Computed values

Q: What does DFT (r2SCAN) give for AlGa3Ti2O10 (Cm)?
A: The mean distance from Al to its 6 nearest neighbours is 1.927 Å and the mean distance from Ga to its 6 nearest neighbours is 2.005 Å.